Simulation summary

Within r²SCAN, LuTiN2 [R-3m, No. 166] is found to have a median-to-maximum ratio of the plasma frequencies along the three principal axes of 0.95, a solar absorptance αs (flat surface) of 50 %, a light transmittance τv of a layer of thickness 10 nm under daylight illumination of 66 %, a negative of the ratio of the real to the imaginary part of the permittivity at 633 nm of 0.00, a reflectance (633 nm) of 22 % and a reflectance contrast between polarisations at 633 nm of 3 points.
Within r²SCAN, Ti2TaVN2 [P4mm, No. 99] (-1.5% (100) biaxial strain) is found to have an atomic volume of 11.7 Å³/atom.
Within r²SCAN with HSE06 band edges, Be on B's site in NaBS2 [R-3c] is found to have an E_ZPL (electron capture, initial charge 0) of 2.59 eV, a Franck–Condon shift for electron capture at charge 0 of 0.66 eV, a mean phonon energy ħω for electron capture at q = 0 of 43 meV, a S (Huang–Rhys, lower bound) for e⁻ capture at q = 0 of 15.3, a classical barrier for electron capture by multiphonon emission at a center of charge 0 of 1.42 eV and a luminescence band maximum for radiative capture of an electron by the defect with charge 0 of 1.93 eV.
Within r²SCAN, Sr2AgRuO6 [R3, No. 146] is found to have a band-gap shift per unit pressure of 22.1 meV/GPa, a theoretical band gap volume deformation potential of -2.19 eV, a theoretical volume deformation potential of the minimum direct band gap of -2.20 eV, a d(log moment)/d(log volume) of -1.11 and a bulk modulus −V(∂P/∂V) of 99.1 GPa.
RbAgCu2Br4 [I222] was studied in r²SCAN+rVV10, where its mean Bader atomic volume of rubidium equals 26.8 Å3, its mean Bader atomic volume of silver equals 22.8 Å3, its mean Bader atomic volume of copper equals 17.7 Å3 and its mean Bader atomic volume of bromine equals 34.4 Å3.
Within r²SCAN, Li4ZnH6 [Cc] is found to have an E_above_hull of 29 meV atom⁻¹, a cohesive energy of the solid of 2.30 eV per atom and a ρ of 1.49 g/cm3.
Cs4Y3USe8 [R-3m] was studied in r²SCAN+rVV10, where its magnetization M equals 0.19 μ_B/atom.
Within r²SCAN shifted to the HSE06 gap, AuCrGeS3 [Cmcm, No. 63] is found to have a refractive index at 589 nm for light polarized along a of 4.43, a refractive index at 589 nm for light polarized along b of 4.71 and a real part of the refractive index for E ∥ c at 589 nm of 4.36.